Simulation summary

Zr4NbRh3 [P4/mmm] was studied in r²SCAN, where its unit cell volume equals 146.2 Å³ and its number of formula units Z equals 1.
cadmoselite (CdSe) was studied in PBE, where its unit cell volume equals 118.3 Å³, its number of formula units Z equals 2 and its volume per atom equals 29.58 Å³.
Within PET-OMat-S (machine-learned potential), SrMgAuGe2 [I-4m2] is found to have a conventional cell volume (10 atoms) of 222.4 Å³.
Within HSE06, PdNiGe2 [Pmc21] is found to have a unit cell volume of 116.6 Å³ and a number of formula units Z of 2.